Computed values

## Pb2TeS (R-3m)
HSE06 results
volume of the unit cell (hexagonal axes): 364.6 Å³
number of atoms in the cell: 12
volume per atom: 30.38 Å³

## Cd2AsN3 (Cmc21)
HSE06 results
unit-cell volume (Z = 4): 337.2 Å³

## MnFeAu4Pd3 (Cm)
HSE03 results
volume of the conventional unit cell (18 atoms): 291.3 Å³

## Nb2Au3 (I4/mmm)
r2SCAN results
cell volume V: 174.3 Å³
number of formula units Z: 2

## ZnSiAs2 (P-4m2)
r2SCAN results
unit-cell volume (Z = 1): 85.64 Å³

## CsSc(SH)4 (C2/m)
r2SCAN+rVV10 results
unit cell volume (20 atoms): 389.4 Å³

## Ta3Mo (P4/mmm)
r2SCAN results
volume of the unit cell (4 atoms): 69.27 Å³
volume per atom: 17.32 Å³

## L12 TiIr3 (Pm-3m)
SevenNet-0 (machine-learned potential) results
conventional cell volume: 58.28 Å³
number of atoms in the cell: 4
volume per atom: 14.57 Å³

## Na4Ga2S5 (P21/c)
HSE06 results
conventional cell volume (Z = 4): 981.2 Å³

## Sc4InN5 (Immm)
PET-OMat-S+D3(BJ) (machine-learned potential) results
volume of the unit cell: 230.4 Å³
number of formula units Z: 2
volume per atom: 11.52 Å³

## Mg5ZrRh6 (Cmmm)
r2SCAN results
volume of the conventional unit cell: 364.8 Å³
number of formula units Z: 2

## SiSnO4 (P21/c)
TM results
unit cell volume: 118.5 Å³
number of formula units Z: 2

## Rb2LiIrI2Br4 (C2/m)
PET-OMAD-S (machine-learned potential) results
unit cell volume (20 atoms): 644.2 Å³
volume per atom: 32.21 Å³

## ZrCu2Cd (Fm-3m)
PET-OMAD-S (machine-learned potential) results
volume of the unit cell: 250.5 Å³
number of formula units Z: 4
volume per atom: 15.66 Å³

## Ga3AlSb4 (P-4m2)
PET-OMat-S (machine-learned potential) results
unit-cell volume: 240.5 Å³
number of atoms in the cell: 8

## fcc Al
LDA results
conventional cell volume: 63.33 Å³
number of atoms in the cell: 4

## TaNbCo4In2 (R-3m)
r2SCAN results
cell volume V (hexagonal axes, 24 atoms): 345.8 Å³
volume per atom: 14.41 Å³

## CaYPt2Ga (Imm2)
HSE06 results
conventional cell volume (Z = 2): 209.6 Å³

## CaSnSe2 (R-3m)
r2SCAN results
cell volume (hexagonal axes, Z = 3): 327.0 Å³
volume per atom: 27.25 Å³

## Cd2Hg2SeTe3 (R3m)
PET-OMAD-S (machine-learned potential) results
volume of the conventional unit cell (hexagonal axes): 790.9 Å³
number of atoms in the cell: 24
volume per atom: 32.95 Å³

## MgAl2SiP4 (I-4)
r2SCAN+rVV10 results
volume of the conventional unit cell: 329.4 Å³
number of atoms in the cell: 16

## ScInN2 (P3m1)
PBE results
unit cell volume (4 atoms): 60.99 Å³
volume per atom: 15.25 Å³

## NiPtAl14 (Cmmm)
r2SCAN results
cell volume V: 483.9 Å³
number of atoms in the cell: 32

## AgSn2As3 (Cc)
r2SCAN+rVV10 results
unit cell volume (24 atoms): 658.3 Å³

## In2AlNSb2 (I-4m2)
SCAN+rVV10 results
conventional cell volume: 303.9 Å³
number of formula units Z: 2
volume per atom: 25.33 Å³

## Ti2In2N (R-3m)
r2SCAN results
unit cell volume (hexagonal axes, Z = 3): 247.0 Å³

## ZrTi3O8 (Pm)
rigid-ion Morse (force field) results
volume of the unit cell: 212.5 Å³
number of atoms in the cell: 12

## FrTlCl3 (Fm-3m)
HSE06 results
unit cell volume: 1445 Å³
number of formula units Z: 8
volume per atom: 36.12 Å³

## Nb3Cr2In4 (P63/mcm)
PBE results
conventional cell volume (18 atoms): 347.8 Å³

## KSrBiBr6 (P312)
CAM-B3LYP results
cell volume: 367.8 Å³
number of atoms in the cell: 9
volume per atom: 40.87 Å³

## In6AsSb5 (Pmm2)
PBEsol results
cell volume V: 402.6 Å³
number of atoms in the cell: 12

## TiNi2Al3 (P-3m1)
r2SCAN results
cell volume: 80.31 Å³
number of atoms in the cell: 6